compound	space group	theory	result
PbCd4S5	C2/m	SevenNet-l3i5 (machine-learned potential)	unit-cell volume (Z = 2) 440.7 Å³
Al3GaO6	R3	PET-OMAD-S+D3(BJ) (machine-learned potential)	unit-cell volume (hexagonal axes) 261.4 Å³; number of formula units Z 3
Fe₂Ni₃Pt₃	Cmmm, orthorhombic	EAM (force field)	unit-cell volume 194.3 Å³; number of atoms in the cell 16
In₂O₅SeSr₃	P4/mmm, tetragonal	SevenNet-0 (machine-learned potential)	unit-cell volume 199.0 Å³; number of atoms in the cell 11